Computed values

At the MS-B86bl level, ZnNiPtZr in I-4m2, tetragonal shows a unit cell volume (8 atoms) of 122.1 Å³.
At the r²SCAN level, Ni11Bi3As10 in P21/m shows a unit cell volume of 775.2 Å³ and a number of atoms in the cell of 48.
According to PET-OMat-S (machine-learned potential), In8CoZr2 in P4/mmm, tetragonal has a unit cell volume (Z = 1) of 241.5 Å³.
According to GGA-PBEsol, ZrRu2N3 in Immm has a unit cell volume of 121.9 Å³ and a number of formula units Z of 2.
According to r²SCAN, RuTi2Si in P31m, trigonal has a unit cell volume of 1003 Å³, a number of atoms in the cell of 68 and a volume per atom of 14.75 Å³.
At the r²SCANh level, Ta8Mg15CaN24 in P1, triclinic shows a unit cell volume (48 atoms) of 638.4 Å³.
At the GGA-PBE level, VNa3Cl6 in P2_1/c, monoclinic shows a unit cell volume of 470.0 Å³ and a number of atoms in the cell of 20.
According to r²SCAN, CdFeS2 in I-42d has a unit cell volume (Z = 4) of 354.4 Å³.